First-principles data

1. YCm5N6 (space group No. 12): r2SCAN Y 4d partial density of states at the Fermi level per eV per Y atom 0.055, Cm-6d N(EF) in states per eV per Cm atom 0.057, Cm-5f N(EF) in states per eV per Cm atom 0.036, N 2p partial density of states at the Fermi level per eV per N atom 0.074
2. Ba7Pd4Au (space group No. 8): r2SCAN Ba 5d partial density of states at the Fermi level per eV per Ba atom 0.61, Pd 4d partial density of states at the Fermi level per eV per Pd atom 0.046, Au 5d partial density of states at the Fermi level per eV per Au atom 0.014
3. La2Ni3InGe4 (space group No. 115): r2SCAN La 5d partial density of states at the Fermi level per eV per La atom 0.40, La 4f partial density of states at the Fermi level per eV per La atom 0.092, Ni 3d partial density of states at the Fermi level per eV per Ni atom 0.53, In 5s partial density of states at the Fermi level per eV per In atom 0.021, In 5p partial density of states at the Fermi level per eV per In atom 0.12, Ge 4s partial density of states at the Fermi level per eV per Ge atom 0.050
4. Cs7Au5H2 (space group Immm): r2SCAN Au 5d partial density of states at the Fermi level per eV per Au atom 0.008, H 1s partial density of states at the Fermi level per eV per H atom 0.029